compound  space group  theory  result
tetragonal Ni3CuGa2  P4/mmm  r2SCAN  Im ε_inter at ħω = 3 eV 6.9; Im ε_inter at ħω = 5 eV 11
hexagonal Laves phase VBe2  -  r2SCAN  Im ε_inter at ħω = 0.5 eV 65; Im ε_inter at ħω = 0.75 eV 50; Im ε_inter at ħω = 1 eV 40; Im ε_inter at ħω = 1.25 eV 41; Im ε_inter at ħω = 1.5 eV 36; Im ε_inter at ħω = 2 eV 25
HfGe  Fm-3m  r2SCAN  Im ε_inter at ħω = 0.5 eV 40; Im ε_inter at ħω = 0.75 eV 34; Im ε_inter at ħω = 1 eV 26; Im ε_inter at ħω = 1.25 eV 22; Im ε_inter at ħω = 1.5 eV 21; Im ε_inter at ħω = 2 eV 18
HoCr2Si2  I4/mmm  r2SCAN  Im ε_inter at ħω = 3 eV 18; Im ε_inter at ħω = 5 eV 7.3
tetragonal Co2Pd2AsP  P4mm  r2SCAN  Im ε_inter at ħω = 3 eV 14; Im ε_inter at ħω = 5 eV 7.6
tetragonal Zr4ZnAs  P4/mcc  r2SCAN  Im ε_inter at ħω = 0.5 eV 73; Im ε_inter at ħω = 0.75 eV 54; Im ε_inter at ħω = 1 eV 37; Im ε_inter at ħω = 1.25 eV 27; Im ε_inter at ħω = 1.5 eV 22; Im ε_inter at ħω = 2 eV 21
tetragonal Y2CuGa2  P4/mbm  r2SCAN  Im ε_inter at ħω = 0.5 eV 49; Im ε_inter at ħω = 0.75 eV 40; Im ε_inter at ħω = 1 eV 30; Im ε_inter at ħω = 1.25 eV 30; Im ε_inter at ħω = 1.5 eV 29; Im ε_inter at ħω = 2 eV 14
hexagonal U2Co3Ge  P6_3/mmc  r2SCAN  Im ε_inter at ħω = 3 eV 22; Im ε_inter at ħω = 5 eV 11